DFT results

## BaLa₂O₄ [Fd3̄m, No. 227]
DFT-r2SCAN results
bulk over shear modulus: 3.34
longitudinal sound speed: 4.85 km/s
transverse sound speed: 2.24 km/s
mean sound speed: 2.53 km/s
Debye temperature: 274 K
minimum lattice thermal conductivity: 0.69 W/(m K)

## Cr2VTe4 [C2/m]
DFT-r2SCAN results
theoretical band gap: 0.0 eV

## rock-salt TiC [Fm-3m]
DFT-r2SCAN results
highest mode slope: 3.9 cm-1/GPa
highest mode Gruneisen parameter: 2.02
least Gruneisen parameter of modes from 50 cm-1: 2.02
bulk modulus: 263 GPa
measured: bulk modulus = 242 GPa (cubic, polycrystal, 293 K)

## W2RuCu [P4/mmm]
DFT-r2SCAN results
bulk modulus: 286 GPa

## Ba3Ga4O9 [P-1], (100) surface
DFT-r2SCAN results
surface ionization energy: 4.8 eV

## Na₃Np₂S₆Ti [C2/m, No. 12]
DFT-r2SCAN results
energy of formation: -1.8 eV/atom

## CuGdMg [P6̄2m, No. 189]
DFT-r2SCAN results
resistivity times mean free path along worst axis: 27.9 ×10⁻¹⁶ Ω m²
spin polarisation of current: -10 %

## O₅Pd₂Y₂ [P4₂/m, No. 84]
DFT-r2SCAN results
energy of formation: -2.4 eV/atom

## AuCl₄Tl [C2/c, No. 15]
GW (G0W0 from r²SCAN) results
theoretical least direct gap: 3.47 eV
quasiparticle weight at valence top: 0.78
quasiparticle weight at conduction bottom: 0.77
theoretical band gap with spin-orbit coupling: 3.48 eV
theoretical least direct gap with spin-orbit coupling: 3.48 eV

## brannerite-type MnO₆V₂ [C2/m, No. 12]
r²SCAN+U results
mean spins with what they induce (Mn): 5 μB

## MgZn2N2 [P-3m1]
DFT-PBEsol results
net moment: 0.0 μB/atom

## single-layer SnS₂ on a VTe₂ electrode
r²SCAN+rVV10 with HSE06 band edges results
remark: this method failed a lab check: a barrier's change between two contacts, against spectra
electron barrier: 0.258 eV
hole barrier: 2.205 eV

## ClGaO [P2₁/m, No. 11]
rVV10 results
lowest optical phonon at the zone centre (negative if imaginary): 54.87 cm⁻¹

## La2HfIn9 [P4/mmm], neutral Hf vacancy, Hf-rich
DFT-r2SCAN results
unrelaxed formation energy: 0.69 eV

## CdMg₃Y₄ [P4/mmm, No. 123]
DFT-r2SCAN results
field gradient Vzz (Cd): -3.41 ×10²¹ V/m²
field gradient's asymmetry (Cd): 0.00

## Pd₆SbZn [P4/mmm, No. 123]
DFT-r2SCAN results
bulk modulus: 167 GPa

## Al₃Ba₂InZn₄ [P4̄m2, No. 115]
DFT-r2SCAN results
unscreened plasma energy of free electrons: 5.32 eV
least unscreened plasma energy over polarisations: 4.80 eV
lowest plasmon: 11.08 eV
plasmonic quality −ε1/ε2 at 633 nm: 0.13
sunlight absorbed by an opaque piece: 39 %
daylight through a 10 nm film: 25 %

## C₇H₁₃N₃O₃ [P1̄, No. 2]
r²SCAN+rVV10 results
energy above hull: 117 meV/atom
cohesive energy: 4.53 eV/atom
density: 1.51 g/cm³

## HfSnTi [P6₃/mmc, No. 194]
DFT-r2SCAN results
states at Fermi level with spin-orbit coupling: 0.20 per eV per atom

## C5Cl3MnO5Sn [P21/c], +2% biaxial strain in the (001) plane, other dimensions held
rVV10 results
mean electron mass: 1.86 m_e

## La₅NO₂S₄ [C2/m, No. 12], at T = 300 K
DFT-r2SCAN results
frequency below which heat is carried (50%): 46 cm-1
frequency below which heat is carried (90%): 112 cm-1

## 2H-S₂W [P6₃/mmc, No. 194], substitutional Fe on the W site, growth conditions giving the lowest defect formation energy
r²SCAN+rVV10 with HSE06 band edges results
formation energy with Fermi level in mid gap: 2.22 eV

## RuP3 [P-1], Ge on P's site, site 2i at 0.33 0.08 0.32
r²SCAN with HSE06 band edges results
transition level above valence band (0/-1): 0.04 eV
transition level below conduction band (0/-1): 1.89 eV

## CrAlSi2 [Cmcm]
DFT-r2SCAN results
theoretical band gap: 0.0 eV